Computed values

Task: estimate the r2SCAN meta-GGA result for SnP4O12 (Pbcn, #60).
Answer: mean atoms-in-molecules (AIM) charge on Sn 2.78 e, mean atoms-in-molecules (AIM) charge on P 3.88 e and mean atoms-in-molecules (AIM) charge on O -1.53 e

Q: What does r2SCAN meta-GGA give for Ti4BaO9 (Pmmn, #59)?
A: The constant-volume specific heat (Cv, 298 K) is 0.558 J/(g K).

Task: estimate the r2SCAN meta-GGA result for ScCuBaS3 (Cmcm, #63).
Answer: band gap pressure coefficient -12.5 meV/GPa, calculated slope of E_g versus the natural logarithm of volume 0.81 eV, calculated V(∂E_g^dir/∂V) 0.08 eV and hydrostatic bulk modulus 64.7 GPa

Task: estimate the optB88-vdW result for PbBaS2 (Pm, #6).
Answer: CBM effective mass 0.29 m_e

Task: estimate the r2SCAN meta-GGA result for Ni6RhCu (Fmmm).
Answer: orbital-resolved DOS at E_F for Ni 3d (eV⁻¹ per Ni atom) 1.09, orbital-resolved DOS at E_F for Rh 4d (eV⁻¹ per Rh atom) 0.91 and orbital-resolved DOS at E_F for Cu 3d (eV⁻¹ per Cu atom) 0.33

Task: estimate the r2SCAN meta-GGA result for Fe3Y4C5 (C2/m, #12).
Answer: volume dependence of the magnetic moment, ∂ln m/∂ln V 1.31 and hydrostatic bulk modulus 110 GPa

Task: estimate the r2SCAN meta-GGA result for AlAuTe2 (I-42d, #122).
Answer: formation energy from the elements -0.35 eV/atom

Q: What does r²SCAN+SOC give for mobile holes (h⁺) in Sn2SrAs2 (R-3m, #166) (remark: The undoped crystal's own electrons and holes change the coefficient by 10 μV/K or more up to 10¹⁹ per cm³ at 300 K, up to 10²⁰ at 600 K and up to 10²⁰ at 900 K, and the second set's often at heavier doping and lower temperature too. Those values, of which some even have their sign reversed, hang on the gap, and on giving electrons and holes the same relaxation time. r2SCAN usually makes a gap too narrow. HSE06 gives these bands a gap of 0.03 eV)?
A: The S (600 K, doping 1e+18 cm⁻³) is -84 μV/K, the S (600 K, doping 1e+19 cm⁻³) is -39 μV/K and the S (600 K, doping 1e+20 cm⁻³) is 126 μV/K.

Q: What does r²SCAN+rVV10 give for MoW3S8 (P-6m2, #187) (T = 600 K)?
A: The force from third-order IFCs as % of that from second-order IFCs at classical thermal displacements is 17, the four-phonon share of heat-carrying phonon scattering in per cent is 10 and the percentage contribution of tunneling to thermal conductivity is 0.00.

Task: estimate the r²SCAN+SOC result for conduction electrons in MgSi2B12 (Pnma, #62).
Answer: largest ratio of power factor to scattering time at 300 K 7.2 ×10¹⁰ W/(m K² s), largest ratio of power factor to scattering time at 600 K 21 ×10¹⁰ W/(m K² s) and largest ratio of power factor to scattering time at 900 K 38 ×10¹⁰ W/(m K² s)

Q: What does r2SCAN meta-GGA give for W3Nb5 (P4/mmm, #123)?
A: The formation energy from the elements is -0.03 eV/atom.

Q: What does r²SCAN+rVV10 give for PtTb7I12 (R-3, #148)?
A: The shear modulus G is 15.7 GPa, the elastic modulus (E) is 38.8 GPa, the Poisson's ratio (μ) is 0.24, the density is 6.44 g/cm3, the hydrostatic bulk modulus is 24.5 GPa and the universal anisotropy is 0.25.

Task: estimate the r²SCAN+rVV10 result for CsAuSiS3 (C2/m).
Answer: CBM effective mass 0.48 m_e

Q: What does r²SCAN+rVV10, against HSE06's band edges give for a Ni atom occupying a Ga lattice site in CuAu-ordered GaInSb2?
A: The acceptor ionization energy is 0.06 eV and the depth of the deepest CTL from the closest band edge is 0.06 eV.

Task: estimate the GGA-PBEsol result for LiCaP (P-6m2) (remark: without LO-TO splitting).
Answer: highest-frequency Γ mode without LO–TO splitting 490 cm⁻¹

Q: What does GGA-PBEsol give for Au2VNb (P4/mmm, #123) (biaxially strained by +1.5% in the (110) plane, cell otherwise fixed)?
A: The lowest Γ-point phonon frequency excluding acoustic modes (imaginary reported as negative) is 75.21 cm⁻¹.

Q: What does r2SCAN meta-GGA give for Zn2Cu2Sc (P2_1/m, #11)?
A: The real part of the dielectric function at 633 nm is -5.0 and the imaginary permittivity ε″ at 633 nm is 21.

Task: estimate the HSE06 hybrid DFT result for CrAlS3 (Pnma, #62).
Answer: calculated energy band gap 2.97 eV

Task: estimate the r2SCAN meta-GGA result for AlAgPd6 (P4/mmm, #123).
Answer: formation energy from the elements -0.32 eV/atom

Task: estimate the r2SCAN meta-GGA result for PtSi2 (Pnnm, #58).
Answer: lattice parameter along the a axis 5.624 Å, b lattice parameter 6.045 Å, c-axis lattice parameter 2.822 Å, density 8.699 g/cm3 and mean nearest-neighbor separation 2.392 Å

Task: estimate the r²SCAN+rVV10 shifted to the HSE06 gap result for ZnLiK2Br5 (Cmc2_1, #36).
Answer: refractive index at 589 nm for light polarized along a 1.79, RI at 589 nm (along b) 1.78 and refractive index n in the crystallographic c direction at λ = 589 nm 1.79

Task: estimate the r2SCAN meta-GGA result for UCs2O4 (I4/mmm, #139).
Answer: dimensionless Fröhlich coupling strength for electrons 20.6, hole polaron coupling constant (Froehlich alpha) 4.13, stabilisation energy of the hole polaron 244 meV, m* (hole polaron) 5.9 m_e and effective longitudinal optical phonon frequency 55 meV

Task: estimate the BEEF-vdW result for Hf3Co (Cmcm) (remark: doubtful: it includes the strain energy of another functional's geometry).
Answer: formation energy from the elements -0.21 eV/atom

Q: What does r2SCAN meta-GGA give for Sn4Ni2La3 (C2/m, #12)?
A: The λ at the reflectance dip is 400 nm and the reflectivity at the dip is 44 %.